{"compound": "SrBe2Si2", "space_group": "I4/mmm", "method": "GGA-PBEsol", "total magnetic moment [μB per formula unit]": 0.00}